Calculated properties

[r2SCAN+rVV10] Li3Y2NpTe6 (space group C2/m): μ_0M_s = 0.13 T
[r²SCAN] Y2Cu2Ga (space group Immm): μ_0M_s = 0.076 T, DOS spin polarization at EF = 10 %
[r²SCAN] WMn3B4 (space group Pm): μ_0M_s = 1.15 T, DOS spin polarization at EF = 9 %
[r²SCAN] CrCoIr6 (space group P4/mmm): μ_0M_s = 0.17 T, DOS spin polarization at EF = -27 %
[r²SCAN] Fe3Ni12Pd (space group P4/mmm): μ_0M_s = 1.20 T, DOS spin polarization at EF = -57 %
[r²SCAN] Mn2Co2IrPtGa2 (space group P-4m2): μ_0M_s = 1.06 T, DOS spin polarization at EF = 29 %
[r2SCAN+rVV10] NaTlPaCl6 (space group P-31c): μ_0M_s = 0.041 T
[r²SCAN] Co2NiPtAl4 (space group R-3m): μ_0M_s = 0.28 T, DOS spin polarization at EF = 45 %
[r²SCAN] Sr3La (space group P-6m2): μ_0M_s = 0.056 T, DOS spin polarization at EF = 34 %
[r²SCAN] ZnCrSnS4 (space group Imma): μ_0M_s = 0.23 T, DOS spin polarization at EF = 26 %
[r2SCAN+U] Sr4MnF10 (space group I4/m): μ_0M_s = 0.26 T
[r2SCAN+U] Ca2BiNiO6 (space group P21/m): μ_0M_s = 0.095 T, DOS spin polarization at EF = 100 %
[r²SCAN] Zr3Co6Si5 (space group Pmmn): μ_0M_s = 0.18 T, DOS spin polarization at EF = -37 %
[r²SCAN] Rb5Tc2O6 (space group C2/c): μ_0M_s = 0.042 T
[r²SCAN] Ni4Pt (space group Imma): μ_0M_s = 0.69 T, DOS spin polarization at EF = -78 %
[r²SCAN] ordered MnSb0.25As0.75 (space group P-6m2): μ_0M_s = 1.17 T, DOS spin polarization at EF = 7 %
[r²SCAN] Co5Pt4 (space group I4/mmm): μ_0M_s = 1.12 T, DOS spin polarization at EF = -46 %
[r²SCAN] Cr3IrN (space group Pm-3m): μ_0M_s = 0.34 T, DOS spin polarization at EF = 8 %
[r2SCAN+U] Ti2VO4 (space group Fdd2): μ_0M_s = 0.16 T
[r2SCAN+U] GeV3O9 (space group Cc): μ_0M_s = 0.062 T
[r2SCAN+rVV10] Rb2UZr2Se6 (space group C2/m): μ_0M_s = 0.13 T, DOS spin polarization at EF = 22 %
[r²SCAN] Sc5Mg (space group P4/mmm): μ_0M_s = 0.13 T, DOS spin polarization at EF = 16 %
[r²SCAN] Y12Co6Ga (space group Im-3): μ_0M_s = 0.028 T, DOS spin polarization at EF = -43 %
[r²SCAN] RbKNbF6 (space group P-31c): μ_0M_s = 0.066 T